* Ca3LaSe4 in Cmmm: r2SCAN meta-GGA volume of the conventional unit cell (16 atoms) 428.1 Å³
* cubic perovskite CsCaCl3 in Pm-3m: DFT-LDA conventional cell volume (5 atoms) 144.7 Å³
* ordered CdS0.2Se0.4Te0.4 in #160: Stillinger-Weber (force field) unit cell volume (hexagonal axes) 883.9 Å³, number of atoms in the cell 30
* NaCl-type rubidium hydride: PBEsol+D3(BJ) volume of the conventional unit cell 193.9 Å³, number of atoms in the cell 8